Calculated properties

Task: estimate the r²SCAN result for Mn6V5Nb (Cmmm).
Answer: occupation n_4d per Nb atom 4.5, EF-referenced center of mass of the occupied Nb 4d partial DOS -2.57 eV, occupation n_3d per V atom 3.9, EF-referenced center of mass of the occupied V 3d partial DOS -1.95 eV, occupation n_3d per Mn atom 5.8 and EF-referenced center of mass of the occupied Mn 3d partial DOS -2.44 eV